Simulation summary

Hf$_4$KS$_8$ [F-43m] | GGA-PBE | total magnetic moment: 0.00 μB/formula unit